Computed values

crystal  symmetry  observed  theory  vibrational entropy (50 K) [J/(mol K)]  vibrational entropy (100 K) [J/(mol K)]  vibrational entropy (200 K) [J/(mol K)]  vibrational entropy (298 K) [J/(mol K)]  vibrational entropy (600 K) [J/(mol K)]  vibrational entropy (1000 K) [J/(mol K)]
NiF3  No. 148  -  r2SCAN+U  3.6  17.2  49.6  78.4  139.2  188.4
Al2O3  No. 12  Al2O3 (α (corundum), R-3c): standard entropy 50.99 J/(mol K) (298 K)  DFT-r2SCAN  2.0  10.0  35.5  62.5  130.0  188.5